Na3PbSb3Te7 (#146) / r²SCAN+rVV10 / electron density-of-states effective mass 1.77 mₑ / smallest principal value of the conduction-band effective mass tensor 0.18 mₑ / electron effective mass in the heaviest direction 0.30 mₑ / energy of the next band above the CBM at the same k-point, relative to the CBM 0.26 eV / hole DOS mass 0.92 mₑ / smallest principal effective mass of holes 0.35 mₑ